DFT results

[DFT (r2SCAN)] ScCrP (space group P6̄2m): DOS(EF) = 0.48 per eV per atom
[hybrid DFT (HSE06)] Ca₂MgAl₂Se₆ (space group P1): volume = 30.0 Å^3/atom
[DFT (r2SCAN)] InSbO₄ (space group P2₁/c): electron DOS effective mass = 0.22 m₀, Nc at 300 K = 2.6e+18 cm^-3, energy separation to the next conduction band = 3.11 eV, effective hole mass = 6.7 m₀, hole density-of-states effective mass = 6.1 m₀, NV (300 K) = 3.8e+20 cm^-3
[r2SCAN+rVV10] tetragonal ZnP₂(001)/antifluorite K₂Te(111) interface: work of separation = 0.48 J m⁻², minimum interfacial distance = 2.75 Å, dipole-induced potential shift at the interface = 2.25 eV
[r2SCAN+rVV10] cubic GaAs(110)/tetragonal AlGaAs₂(112) [zincblende (110)] junction, fit 2 (remark: not checked against measurements): valence band offset Ev(GaAs) − Ev(AlGaAs₂) = 0.25 eV, conduction band offset Ec(GaAs) − Ec(AlGaAs₂) = -0.20 eV [measured: the interface of GaAs with Al0.5Ga0.5As: valence band offset 0.21 eV (in size, optical)]
[DFT (r2SCAN)] Y₃In₂Al₄ (space group C2/m): ε′(633 nm) = 3.4, imaginary part of the dielectric constant at a wavelength of 633 nm = 22
[HSE06+D3(BJ)] Ta₂Mo₂Se₇Te (space group Pm), neutral V_Ta center (next to 4 Se and 2 Te), 24-atom cell, μi = μi(pure element) (remark: doubtful: it includes the strain energy of another functional's geometry): energy of formation = 4.82 eV
[r2SCAN with HSE06 band edges] MgCuAs (space group P4/nmm), Li on Mg's site, in the growth that favours it most (remark: Its formation energy is below zero at every Fermi level, so either the crystal takes up this defect in bulk, or a competing phase that would limit it isn't listed): formation energy E_f of the defect with charge 0 for a Fermi level at the top of the valence band = -0.23 eV, formation energy E_f of the defect with charge -1 for a Fermi level at the top of the valence band = -0.22 eV
[HSE06 + SOC] La₂ZnO₄ (space group C2/m), electrons as charge carriers: absolute Seebeck coefficient S(T = 900 K) at doping level N = 1e+18 cm⁻³ = -557 μV/K, absolute Seebeck coefficient S(T = 900 K) at doping level N = 1e+19 cm⁻³ = -360 μV/K, absolute Seebeck coefficient S(T = 900 K) at doping level N = 1e+20 cm⁻³ = -174 μV/K
[MACE-MPA-0 (machine-learned potential)] W₅RuN₆ (space group P6̄m2): lowest optical phonon frequency at Γ (imaginary shown as negative) = -129.7 cm^-1
[DFT (r2SCAN)] La₂NiGa₁₀ (space group I4/mmm): free-carrier plasma frequency = 3.4 eV, Fermi velocity vF (rms) = 0.63 ×10⁶ m/s, N_↑(EF) + N_↓(EF) = 0.21 per eV per atom, electron–phonon mass-enhancement parameter λ = 0.27, transport electron-phonon coupling constant = 0.29, energy below which phonons contribute 50% of the transport coupling constant λtr = 12 meV
[DFT (r2SCAN)] AuO (space group P2₁/c): electron effective mass at 4° from [101̄] = 0.42 m₀, conduction-band effective mass along the [101] axis = 1.4 m₀, b-axis electron effective mass = 3.9 m₀
[r2SCAN+rVV10] Ge3BrCl5 (space group C2/m): Ge 4s electron count per atom (filled states) = 1.9, centre of gravity of the occupied Ge 4s states with respect to the top of the valence band = -6.30 eV, Ge 4p electron count per atom (filled states) = 1.5, Br 4p electron count per atom (filled states) = 5.2, centre of gravity of the occupied Br 4p states with respect to the top of the valence band = -2.68 eV, Cl 3p electron count per atom (filled states) = 5.4
[ωB97X] GaAsS₃Se (space group P1): computed maximum gap around the Fermi energy = 7.666 eV, computed energy gap between occupied and unoccupied states = 7.666 eV
[DFT (r2SCAN)] La₄RhSn₈ (space group Pmm2): La 5d projected DOS at the Fermi level (states/eV per La atom) = 0.59, La 4f projected DOS at the Fermi level (states/eV per La atom) = 0.075, Rh 4d projected DOS at the Fermi level (states/eV per Rh atom) = 0.59, Sn 5s projected DOS at the Fermi level (states/eV per Sn atom) = 0.028, Sn 5p projected DOS at the Fermi level (states/eV per Sn atom) = 0.37
[r2SCAN with hybrid band edges] a-Ta₀.₆Dy₀.₄O₂.₁/4H-SiC insulator-semiconductor interface (remark: a learned potential made the glass; 4f levels left out): valence band offset (barrier for holes) = 2.558 eV
[DFT (r2SCAN)] Ca₂CoAgN (space group P4/mmm): ε′(633 nm) = 0.08, imaginary part of the dielectric constant at a wavelength of 633 nm = 12
[DFT (r2SCAN)] Mn2RhPb (space group I-4m2), (114) surface: surface energy σ = 1.02 J m⁻²
[DFT (r2SCAN)] V₈C₇ (space group P4₃32) (remark: without LO-TO splitting): highest-frequency Γ mode without LO–TO splitting = 811 cm^-1
[r2SCAN + SOC] GeAs₂ (space group Pbam), hole transport (remark: The undoped crystal's own electrons and holes change the coefficient by 10 μV/K or more up to 10¹⁸ per cm³ at 900 K, and the second set's often at heavier doping and lower temperature too. Those values hang on the gap, and on giving electrons and holes the same relaxation time. r2SCAN usually makes a gap too narrow. HSE06 gives these bands a gap of 1.24 eV): absolute Seebeck coefficient S(T = 900 K) at doping level N = 1e+18 cm⁻³ = 470 μV/K, absolute Seebeck coefficient S(T = 900 K) at doping level N = 1e+19 cm⁻³ = 459 μV/K, absolute Seebeck coefficient S(T = 900 K) at doping level N = 1e+20 cm⁻³ = 266 μV/K, absolute Seebeck coefficient S(T = 900 K) at doping level N = 1e+21 cm⁻³ = 83 μV/K
[r2SCAN+rVV10] Cs₂Sn₂Sb₂Te (space group C2/m): electronic density of states N(EF) with SO coupling = 0.26 per eV per atom
[r2SCAN+rVV10] orthorhombic BiNbO₄(010)/cubic AlP(110) interface: work of separation = 0.90 J m⁻², minimum interfacial distance = 1.77 Å, dipole-induced potential shift at the interface = -2.08 eV
[hybrid DFT (HSE06)] Ca(SCN)₂ (space group C2/c): ε∞ = 3.41, optical refractive index = 1.85, Δn = 0.325, reflectivity below the band gap = 0.089, electronic polarizability = 12.9 Å³ per formula unit
[DFT (r2SCAN)] ScCo₂RhC (space group P4/mmm): average Bader volume of Sc = 9.9 Å^3, average Bader volume of Co = 12.4 Å^3, average Bader volume of Rh = 17.2 Å^3, average Bader volume of C = 8.3 Å^3
[DFT (r2SCAN)] BaBO₂(OH) (space group P2₁/c): electron effective mass = 0.54 m₀
[r2SCAN+rVV10] BaPb₂O₂S (space group P2₁/m): electron effective mass at 12° from [101̄] = 0.43 m₀, b-axis electron effective mass = 0.47 m₀, electron effective mass at 12° from [101] = 2.3 m₀
[DFT (r2SCAN)] SrCu₄F₁₂ (space group Im3̄): Cu 3d electron count per atom (filled states) = 8.9, occupied Cu 3d band centre relative to EF = -3.64 eV, F 2p electron count per atom (filled states) = 5.7, occupied F 2p band centre relative to EF = -3.99 eV
[r2SCAN+D3(BJ)] GeAsSe (space group Pnna): computed band gap = 1.86 eV
[r2SCAN+rVV10] C₆H₁₂Li₂O₁₂S₂ (space group P1̄): electron DOS effective mass = 9.2 m₀, Nc at 300 K = 7e+20 cm^-3, energy separation to the next conduction band = 1.06 eV, effective hole mass = 11 m₀, hole density-of-states effective mass = 14 m₀, NV (300 K) = 1.3e+21 cm^-3
[r2SCAN+D4] Ge₃As₂Te₆ (space group R3̄m): volume = 27.2 Å^3/atom
[DFT (r2SCAN)] Mg₃ZnAl₃Ge₂ (space group P6̄2m): imaginary part of the interband dielectric function at 3 eV = 23, imaginary part of the interband dielectric function at 5 eV = 4.7
[r2SCAN+rVV10] BaSr₂SnN (space group P4/mmm): Ba 5p electron count per atom (filled states) = 5.9, occupied Ba 5p band centre relative to EF = -12.86 eV, Sn 5s electron count per atom (filled states) = 1.7, occupied Sn 5s band centre relative to EF = -6.03 eV, Sn 5p electron count per atom (filled states) = 4.0, occupied Sn 5p band centre relative to EF = -0.53 eV